DFT results

Formula	Symmetry	observed	Method	Remark	Result
Mg₂MnTi₃O₈	P2₁3, #198	-	r2SCAN meta-GGA	-	density 4.06 g/cm³; energy above competing phases 35 meV/atom; cohesive energy 6.10 eV/atom
LiHo₂Pt₃	C2/m, #12	-	r2SCAN meta-GGA	-	density 13.63 g/cm³; energy above competing phases -6 meV/atom; states at Fermi level 0.32 per eV per atom
ScZr₄Ti₃Fe₁₆	P3m1, #156	-	r2SCAN meta-GGA	-	density 6.99 g/cm³; energy above competing phases 8 meV/atom; cohesive energy 5.01 eV/atom; states at Fermi level 0.47 per eV per atom
Zr₃NbNi₂N	Fd3̄m, #227	-	r2SCAN meta-GGA	-	density 7.64 g/cm³; energy above competing phases -1 meV/atom; cohesive energy 6.19 eV/atom; states at Fermi level 0.77 per eV per atom
Re₃FeIr₂	P6̄m2, #187	-	r2SCAN meta-GGA	-	density 19.70 g/cm³; energy above competing phases 174 meV/atom; cohesive energy 7.00 eV/atom; states at Fermi level 0.58 per eV per atom
Al₄SiC₂	R3̄m, #166	-	r2SCAN meta-GGA	-	density 2.69 g/cm³; energy above competing phases 140 meV/atom; cohesive energy 4.91 eV/atom; states at Fermi level 0.17 per eV per atom
CaLa3Co	Pm-3m	-	r2SCAN meta-GGA	-	density 4.91 g/cm³
NiGe₂O₅	Cm, #8	-	r²SCAN+U	-	density 5.60 g/cm³; energy above competing phases 50 meV/atom
amorphous Ge–As–Te (30 at.% Ge, 32 at.% As and 38 at.% Te)	-	-	r²SCAN+rVV10	a learned potential made the glass	density 5.27 g/cm³
amorphous zirconium silicon hafnium titanium oxide (Zr₀.₃₆Si₀.₃₅Hf₀.₂₃Ti₀.₀₆O₂)	-	-	r²SCAN+rVV10	a learned potential made the glass	density 5.05 g/cm³
amorphous Si51Al49 oxynitride with 12% N	-	-	r²SCAN+rVV10	a learned potential made the glass	density 2.723 g/cm³; Young's modulus 114.265 GPa; mean coordination of the cations 4.159; mean bond length 1.730 Å; formation energy -2.778 eV/atom
iron(II) molybdate (FeMoO₄)	P2/c, #13	FeMoO4 (β (MnMoO4 type, monoclinic), C2/m): density 4.368 g/cm³ (X-ray density)	r²SCAN+U	-	density 5.36 g/cm³; energy above competing phases 10 meV/atom
amorphous Sb–Te–S (13 at.% Sb, 49 at.% Te and 38 at.% S)	-	-	r²SCAN+rVV10	a learned potential made the glass	density 4.76 g/cm³
SrAlPdGe2	I-4m2	-	r2SCAN meta-GGA	-	density 6.118 g/cm³; mean distance to the nearest neighbour 2.716 Å; lattice constant a 4.252 Å; lattice constant c 11.00 Å; mean distance from the Al site to its 4 nearest neighbours 2.577 Å
Li₂V₆O₁₃	C2/m, #12	-	r²SCAN+U	-	density 3.75 g/cm³
Li₃MnAl₃O₈	R3̄m, #166	-	r²SCAN+U	-	density 3.63 g/cm³
amorphous tantalum niobium oxide (Ta₀.₅₄Nb₀.₄₆O₂.₅)	-	-	r²SCAN+rVV10	a learned potential made the glass	density 5.703 g/cm³; Young's modulus 69.654 GPa; mean coordination of the cations 5.571; mean bond length 1.957 Å; formation energy -2.928 eV/atom
Nb₂S₅	P2₁/m, #11	-	r²SCAN+rVV10	-	density 4.17 g/cm³; energy above competing phases 99 meV/atom; cohesive energy 5.11 eV/atom; states at Fermi level 0.33 per eV per atom
In4N3P	Cm	-	r2SCAN meta-GGA	-	density 6.183 g/cm³; mean distance to the nearest neighbour 2.223 Å; lattice constant a 13.62 Å; lattice constant b 3.700 Å; lattice constant c 6.393 Å; β of the conventional cell 117.5 °
La2Cu2Cd	Immm	-	r2SCAN meta-GGA	-	density 7.265 g/cm³; mean distance to the nearest neighbour 2.799 Å; lattice constant a 4.626 Å; lattice constant b 6.091 Å; lattice constant c 8.392 Å; mean distance from the Cd site to its 4 nearest neighbours 2.933 Å
ADP (ammonium dihydrogen phosphate)	I4̄2d, #122	density 1.803 g/cm³ (tetragonal, point group -42m, single crystal, 293 K)	r²SCAN+rVV10	-	density 1.89 g/cm³; energy above competing phases 5 meV/atom; cohesive energy 4.10 eV/atom
amorphous hafnium zirconium silicon oxide (Hf₀.₅₅Zr₀.₂₉Si₀.₁₆O₂)	-	-	r²SCAN+rVV10	a learned potential made the glass	density 7.18 g/cm³
V6FeSn	Pm-3	-	r2SCAN meta-GGA	-	density 7.17 g/cm³
BaAg₂Au₃	P6/mmm, #191	-	DFT-LDA	-	density 12.66 g/cm³; states at Fermi level 0.45 per eV per atom